Simulation summary

We ran DFT (r2SCAN) on YLuAl2O6 (P-3m1) and found that its unit-cell volume (Z = 1) is 115.4 Å³ and its volume per atom is 11.54 Å³.
When CaCuScTe2S (Cmcm) is calculated with DFT (r2SCAN), the unit cell volume is 567.1 Å³, the number of formula units Z is 4 and the volume per atom is 23.63 Å³.
We ran SevenNet-l3i5 (machine-learned potential) on tetragonal Sc4PdIn3 (P4/mmm, #123) and found that its cell volume (Z = 1) is 172.5 Å³ and its volume per atom is 21.56 Å³.
When TiRuPtAl (P4mm) is calculated with SevenNet-l3i5 (machine-learned potential), the cell volume V (4 atoms) is 59.52 Å³ and the volume per atom is 14.88 Å³.
When tetragonal Sr2IrO4 (I4/mmm, #139) is calculated with r2SCAN+D3(BJ), the unit cell volume is 192.0 Å³, the number of formula units Z is 2 and the volume per atom is 13.71 Å³.
We ran r2SCAN+rVV10 on LiDy2TaO6 (P21/c) and found that its unit cell volume (Z = 2) is 231.8 Å³ and its volume per atom is 11.59 Å³.
When monoclinic FeCuB8 (C2/m, #12) is calculated with DFT-PBEsol, the unit cell volume (20 atoms) is 154.1 Å³.
When rhombohedral Hg2Zn3SeTe4 (R3m, #160) is calculated with Stillinger-Weber (force field), the unit cell volume (hexagonal axes) is 879.5 Å³ and the number of atoms in the cell is 30.
When orthorhombic LaMg2Ni (Cmcm, #63) is calculated with DFT (r2SCAN), the unit cell volume (Z = 4) is 357.0 Å³.
When orthorhombic HfZr3S8 (Pmm2, #25) is calculated with SevenNet-l3i5 (machine-learned potential), the volume of the conventional unit cell (12 atoms) is 254.1 Å³.
When Y2TaS5 (P-1) is calculated with r2SCAN+rVV10, the conventional cell volume (Z = 4) is 660.2 Å³ and the volume per atom is 20.63 Å³.
We ran MACE-MPA-0 (machine-learned potential) on IrPb2 (Fm-3m) and found that its volume of the unit cell is 300.7 Å³, its number of formula units Z is 4 and its volume per atom is 25.06 Å³.
We ran DFT-PBEsol on orthorhombic Sc2Mn2NiRh3 (Fmmm, #69) and found that its unit cell volume (32 atoms) is 461.4 Å³.
When HfZrO4 (I4_1/a, #88) is calculated with DFT-PBE, the volume of the conventional unit cell is 273.3 Å³ and the number of atoms in the cell is 24.
When rhombohedral Bi2ScGaO6 (R3, #146) is calculated with r2SCAN+rVV10, the unit-cell volume (hexagonal axes, Z = 3) is 382.2 Å³ and the volume per atom is 12.74 Å³.
When cubic VN (F-43m, #216) is calculated with PET-OMat-S (machine-learned potential), the unit cell volume (Z = 4) is 87.92 Å³ and the volume per atom is 10.99 Å³.
We ran DFT (r2SCAN) on orthorhombic Lu2B3C (Imm2, #44) and found that its unit cell volume (Z = 2) is 125.4 Å³.
We ran rSCAN on AuInSb (P4/nmm) and found that its volume of the conventional unit cell (6 atoms) is 150.8 Å³ and its volume per atom is 25.13 Å³.
We ran DFT (r2SCAN) on monoclinic NaLu2F7 (C2, #5) and found that its unit cell volume is 489.6 Å³ and its number of atoms in the cell is 40.
When orthorhombic ScCrGe2 (Pbam, #55) is calculated with r2SCAN+rVV10, the cell volume V (Z = 12) is 793.4 Å³ and the volume per atom is 16.53 Å³.
We ran DFT-PBEsol on orthorhombic NbAg (Cmmm, #65) and found that its unit cell volume (4 atoms) is 67.63 Å³.
We ran r2SCAN+rVV10 on rhombohedral RaTiO3 (R3m, #160) and found that its conventional cell volume (hexagonal axes, Z = 3) is 204.8 Å³.
We ran DFT (r2SCAN) on α-La2S3 and found that its unit-cell volume (Z = 4) is 507.2 Å³.
We ran PET-OMat-S (machine-learned potential) on trigonal AlYO3 (P3m1, #156) and found that its unit cell volume is 63.52 Å³ and its number of atoms in the cell is 5.